Q: What does r2SCAN give for orthorhombic ordered Hf₀.₅Zr₀.₁₂₅Ti₀.₃₇₅ (space group Pmm2, #25)?
A: The convex hull distance ΔE_hull is 49 meV per atom, the atomization energy per atom is 5.62 eV/atom, the Fermi-level density of states is 0.94 per eV per atom, the band value of the electronic specific heat coefficient is 2.22 mJ/(mol K²), the density is 9.58 g/cm³ and the ΔE_f with SOC is 0.028 eV/atom.

Task: estimate the r2SCAN result for NiAs-type aluminium phosphide (AlP) (space group P6₃/mmc, #194).
Answer: phonon entropy S_ph(50 K) 1.6 J/(mol K), phonon entropy S_ph(100 K) 9.4 J/(mol K), phonon entropy S_ph(200 K) 29.6 J/(mol K), phonon entropy S_ph(298 K) 45.8 J/(mol K), phonon entropy S_ph(600 K) 78.2 J/(mol K) and phonon entropy S_ph(1000 K) 103.2 J/(mol K)
Measurements on AlP (zincblende, F-43m) find a standard entropy of 47.3 J/(mol K) (298.15 K).

Task: estimate the r2SCAN+rVV10 result for rhombohedral RbLaSe₂ (space group R3̄m, #166).
Answer: phonon entropy S_ph(50 K) 28.4 J/(mol K), phonon entropy S_ph(100 K) 74.8 J/(mol K), phonon entropy S_ph(200 K) 136.8 J/(mol K), phonon entropy S_ph(298 K) 175.2 J/(mol K), phonon entropy S_ph(600 K) 244.0 J/(mol K) and phonon entropy S_ph(1000 K) 294.8 J/(mol K)

Task: estimate the a learned potential, harmonic, at constant volume, without any electrons' part, on a structure that the potential relaxed and DFT didn't result for hexagonal V₃₆Rh₁₇SiC₁₈ (space group P6̄m2, #187) (element: Si).
Answer: harmonic phonon heat capacity at 298 K calculated with a machine-learned potential 1390 J/(mol K)